- C1 Cr2 N1 W4 [P$\bar{3}$m1]: PBE (remark: doubtful) cell volume 101.7 Å³, number of formula units Z 1